Computed values

r²SCAN predicts that tetragonal KNa4InO4 (P-42m) has a net magnetization of 0.0 μB per atom.